First-principles data

Pt(111) on a ScPt3(111) substrate | r²SCAN+rVV10 | work of separation: 4.46 J/m2 | shortest nearest-neighbor distance across the interface: 2.78 Å | contact potential: 0.895 eV
GaCrSe3 (Pnma), at 600 K | DFT-r2SCAN | phonon frequency at which cumulative κ_lat reaches 50% of the total: 39 1/cm | phonon frequency at which cumulative κ_lat reaches 90% of the total: 91 1/cm
Cr2O7Y2 pyrochlore | DFT-r2SCAN | magnetization M: 0.36 Bohr magnetons per atom
Br5Cs2P (I4mm, no. 107) | r²SCAN+rVV10 | bulk modulus B0: 13 GPa
LaAl6 (P4/nbm) | DFT-r2SCAN | interband contribution to ε2 at 3 eV: 18 | interband contribution to ε2 at 5 eV: 5.1
CuMgP (P4/nmm, no. 129) | DFT-r2SCAN | average volume per atom: 15.0 A^3/atom
Fe4NiTi5 (P4/mmm, no. 123) | DFT-r2SCAN | bulk modulus B0: 125 GPa
(001)-oriented SiSn surface (I2_13, no. 199), 14.3 Å film, hydrogen-capped | DFT-HSE06 | work function Φ: 4.36 eV
Br5LaPr (P2_1/m, no. 11) | r²SCAN+rVV10 (remark: 4f levels left out) | calculated bandgap energy: 0.64 eV
Cl6CrKSc (C2/c, no. 15) | r²SCAN+U+rVV10 | effective valence band density of states (300 K): 8.6e+20 per cm³ | separation of the two highest valence bands in the VBM spin channel: 0.00 eV | absolute energy difference between the majority- and minority-spin VBMs: 2.48 eV
Ba2NiLi (R3m) | DFT-r2SCAN (remark: without LO-TO splitting) | ω_max(Γ): 313 1/cm
CuAl3As2Se2 (P-4m2) | DFT (LDA) | hole effective mass (harmonic mean over directions): 0.335 m_e | GH: 35.17 GPa | VRH Young's modulus: 91.67 GPa | elastic stiffness constant C11: 136.0 GPa | elastic stiffness constant C12: 36.73 GPa